r²SCAN with HSE06 band edges run on MgTiIrAl in F-43m, #216, B substituting for Al (B_Al) finished: (0/−) charge transition level above the VBM = 1.11 eV, (0/−) charge transition level below the CBM = 0.51 eV, (−/2−) charge transition level above the VBM = 1.27 eV, (−/2−) charge transition level below the CBM = 0.35 eV
HSE06 run on Ba4In2Te2Se5 in P4/mbm, #127, F substituting for Te (F_Te) (remark: further charges may be stable) finished: (+/−) charge transition level above the VBM = 1.36 eV, (+/−) charge transition level below the CBM = 1.30 eV, (−/3−) charge transition level above the VBM = 2.31 eV, (−/3−) charge transition level below the CBM = 0.35 eV
HSE06 run on MgZn2Se3 in Cc, #9, Zn-on-Se antisite (Zn_Se), position 4a, x/a = 0.37, y/b = 0.24, z/c = 0.63 (remark: further charges may be stable) finished: (2+/+) charge transition level above the VBM = 1.62 eV, (2+/+) charge transition level below the CBM = 1.17 eV, (+/0) charge transition level above the VBM = 1.71 eV, (+/0) charge transition level below the CBM = 1.07 eV, (0/−) charge transition level above the VBM = 2.56 eV, (0/−) charge transition level below the CBM = 0.22 eV
HSE06 run on Tb3WO6(BO3) in P63, #173, W-site vacancy (V_W) (remark: further charges may be stable; 4f levels left out) finished: (4−/6−) charge transition level above the VBM = 3.28 eV, (4−/6−) charge transition level below the CBM = 1.58 eV
HSE06 run on ordered MgSn0.5Si0.5P2 in I-4, #82, Sn-site vacancy (V_Sn) (remark: further charges may be stable) finished: (2+/+) charge transition level above the VBM = 1.05 eV, (2+/+) charge transition level below the CBM = 1.30 eV, (+/0) charge transition level above the VBM = 1.09 eV, (+/0) charge transition level below the CBM = 1.26 eV, (0/2−) charge transition level above the VBM = 2.14 eV, (0/2−) charge transition level below the CBM = 0.20 eV
HSE06 run on glassy SiO (atomic ratio Si:O = 33.3:66.7), vanadium substituting for Si, mean across sites (remark: this method failed its lab check; a learned potential made the glass; HSE06 spreads holes too much in silica; often metastable) finished: (−/2−) charge transition level above the VBM = 7.94 eV, (−/2−) charge transition level below the CBM = -0.45 eV
PBE0 run on 2H-AlN, Al-site vacancy adjacent to Mg substituting for Al (V_Al–Mg_Al) (remark: Mg_Al–v_Al(-4) may not be converged; Mg_Al–v_Al can rearrange into a lower defect) finished: (3−/4−) charge transition level above the VBM = 3.77 eV
r²SCAN with HSE06 band edges run on MgPt3O6 in Cmmm, #65, Mg-site vacancy (V_Mg) (remark: further charges may be stable) finished: (0/−) charge transition level above the VBM = 0.06 eV, (0/−) charge transition level below the CBM = 1.28 eV, (−/2−) charge transition level above the VBM = 0.23 eV, (−/2−) charge transition level below the CBM = 1.10 eV
HSE06 run on beta-Si3N4, Ti substituting for Si adjacent to a Si-on-N antisite (Ti_Si–Si_N) (remark: some electrons of Si_N–Ti_Si(-3) may be the host's own; some electrons of Si_N–Ti_Si(-4) may be the host's own; Si_N–Ti_Si(-4) may not be converged) finished: (3−/4−) charge transition level above the VBM = 5.54 eV, (3−/4−) charge transition level below the CBM = 0.24 eV
HSE06 run on AgCd2GaSe4 in I-42m, #121, Co substituting for Ga (Co_Ga) finished: (0/−) charge transition level above the VBM = 0.11 eV, (0/−) charge transition level below the CBM = 1.33 eV
r²SCAN with HSE06 band edges run on Ag3BiO3 in I41, #80, native Bi interstitial (Bi_i) (remark: further charges may be stable) finished: (3+/+) charge transition level above the VBM = 1.17 eV, (3+/+) charge transition level below the CBM = 1.45 eV, (+/0) charge transition level above the VBM = 1.63 eV, (+/0) charge transition level below the CBM = 0.98 eV, (0/−) charge transition level above the VBM = 1.68 eV, (0/−) charge transition level below the CBM = 0.94 eV
r²SCAN with HSE06 band edges run on Ca2(C2O4)Cl2·2H2O in C2/m, N on O's site, site 8j at 0.11 0.32 0.99 finished: (+/0) charge transition level above the VBM = 2.80 eV, (+/0) charge transition level below the CBM = 2.45 eV, (0/−) charge transition level above the VBM = 3.21 eV, (0/−) charge transition level below the CBM = 2.05 eV